{"compound": "Nb3Zn3N", "space_group": "Fd-3m", "method": "r2SCAN, from the optical spectrum", "plasma energy of the free electrons [eV]": 2.19}